Calculated properties

According to PBEsol, EuBi3O4Cl4 [Pmm2] has a non-f band gap (PBEsol, valence from the Hubbard-I limit) of 2.7 eV.